Simulation summary

| crystal | symmetry | functional | result | experiment |
|---|---|---|---|---|
| L12 Ni3Si | - | DFT-r2SCAN | energy of formation -0.44 eV per atom | formation enthalpy = -149 kJ/mol (298 K) |
| rhombohedral SrSn4(PO4)6 | R-3 | DFT-r2SCAN | distance to the next valence band 0.00 eV | - |
| Ba2Pd3CuGa4 | P-4m2 | DFT-r2SCAN | width of hyperbolic range 0.00 eV; mean interband ε2 from 800 to 2500 nm 39 | - |
| orthorhombic NaMg2TiF8 | Cmmm | r2SCAN+U | energy above hull 34 meV/atom; density 3.16 g/cm³ | - |